rVV10 gives Nb4SiGe3Se4 (I-42m) a cell volume of 474.7 Å³ and a number of formula units Z of 2.

optB86b-vdW gives HgCdF4 (Pmc21) a cell volume of 152.8 Å³, a number of formula units Z of 2 and a volume per atom of 12.73 Å³.